| formula | space group | method | cell volume (10 atoms) [Å³] |
|---|---|---|---|
| scandium bismuth oxide (Sc2BiO2) | #139 | DFT-PBEsol | 167.3 |